DFT results

Calculations on Ta3W2Cr [Cmmm] with r²SCAN yield a bulk elastic modulus of 207 GPa.

Calculations on PdRh₂Nb₃ [P4/mmm] with r²SCAN yield a L* value of 84, a CIELAB a* of -3, a CIELAB b* of 6 and a CIELAB chroma of 6.